DFT results

DFT-r2SCAN run on WTi3CN (C2) finished: cell volume V (Z = 2) = 153.0 Å³
r2SCAN+rVV10 run on Al23Cr4 (P63/mmc) finished: cell volume V (54 atoms) = 817.5 Å³
r2SCAN+rVV10 run on VCu2S2 (P2/m) finished: cell volume V = 163.5 Å³, number of atoms in the cell = 10
DFT-r2SCAN run on ReLa7Rb24Sb16O48 (Cm) finished: cell volume V (192 atoms) = 4065 Å³, volume per atom = 21.17 Å³